First-principles data

formula	symmetry	case	method	remark	net magnetic moment μ [μB per atom]	expt.
Hf6PtC4	C2/m	-	r²SCAN+rVV10	-	0.0	-
SrMn(PO4)2	C2/m	-	r²SCAN+U	-	0.0	-
GdPdAl	Pnma	-	r2SCAN	-	0.0	-
CoSnO4	P2/c	-	r²SCAN+U+rVV10	-	0.0	-
YZrIrO6	P-1	-	r2SCAN	the magnetic order is undecided	0.0	-
C12H13CuN3O8	P-1	-	r²SCAN+rVV10	-	0.0	-
C16H28CuN2O2	C2/c	-2.25% biaxial strain in the (100) plane, other dimensions held	r²SCAN+D3(BJ)	-	0.0	-
LuPdCu3Sn	R3m	-	r2SCAN	-	0.0	-
BiCo2GaO5	P1	-	r²SCAN+U+rVV10	-	0.1	-
Ca2CoScO6	P21/c	-	r²SCAN+U	-	0.0	-
GdBiCuO4	I4mm	-	r²SCAN+rVV10	-	0.0	-
hexagonal GdInO3	-	-	r2SCAN	-	0.5	-
Ru5Ir4	I4/mmm	-	r2SCAN	-	0.0	-
BaIrTe3	Pnma	-	r²SCAN+rVV10	-	0.0	-
Sr5Sb3	P63/mcm	-	r²SCAN+rVV10	-	0.1	-
MnTaO3F	P-1	-	r²SCAN+U	-	0.0	-
ZrSnF8	P42/m	-	r2SCAN	-	0.0	-
UO(AsO4)	C2/c	-	r²SCAN+U	-	0.0	-
BaPdZn	P63/mmc	-	r2SCAN	-	0.0	-
MnFeSiO4	Pnma	-	r²SCAN+U	-	0.0	-
Nd2Cd6S9	P31m	-	r2SCAN	4f moments left out	0.0	-
LaCoO3	Imma	at 3 GPa	WC	-	0.2	LaCoO3 (perovskite, pseudocubic): saturation moment per atom 0.7 μB (10 K, per Co, at 25 kOe in plane; epitaxial film, tensile-strained on SrTiO3/Si(100), SQUID magnetometry)
Ag(NO3)2	P21/c	-	r²SCAN+rVV10	-	0.1	-
orthorhombic Gd2TiO5	-	-	r2SCAN	-	0.0	-